First-principles data

When UFeSe3 [Cmcm] is calculated with LDA (remark: doubtful), the cell volume V (Z = 4) is 356.8 Å³. When orthorhombic CoZrSi [Pnma] is calculated with r²SCAN, the cell volume is 175.5 Å³ and the number of formula units Z is 4. We ran r²SCAN on monoclinic Ag$_3$CsS$_2$ [C2/m] and found that its unit-cell volume is 586.8 Å³ and its number of atoms in the cell is 24. When monoclinic WNbS$_5$ [P2$_1$] is calculated with r²SCAN+rVV10, the conventional cell volume is 541.8 Å³, the number of atoms in the cell is 28 and the volume per atom is 19.35 Å³. We ran PET-OMAD-S+D3(BJ) (machine-learned potential) on trigonal Al$_3$NAs$_2$ [P3m1] and found that its conventional cell volume is 213.8 Å³, its number of atoms in the cell is 12 and its volume per atom is 17.82 Å³. We ran r²SCAN+SOC on tetragonal Ru$_3$Ta$_2$Ti [P4/mmm] and found that its unit-cell volume (6 atoms) is 91.55 Å³. We ran LDA+U on monoclinic VMgSbO$_6$ [Cm] and found that its conventional cell volume is 206.1 Å³ and its number of atoms in the cell is 18. We ran GGA-PBE on rutile SnO$_2$ [P4$_2$/mnm] and found that its unit cell volume is 78.07 Å³ and its number of formula units Z is 2. We ran r²SCAN on orthorhombic AuYSrS$_3$ [Cmcm] and found that its unit-cell volume (Z = 4) is 549.1 Å³. When orthorhombic AgCu$_5$Ba$_4$ [Amm2] is calculated with r²SCAN, the unit cell volume is 599.2 Å³ and the number of formula units Z is 2. When tetragonal Cu$_2$SrAs$_2$ [I4/mmm] is calculated with r²SCAN, the unit cell volume (Z = 2) is 190.1 Å³. We ran r²SCAN on tetragonal Pt$_6$CrV [P4/mmm] and found that its cell volume is 118.2 Å³ and its number of atoms in the cell is 8.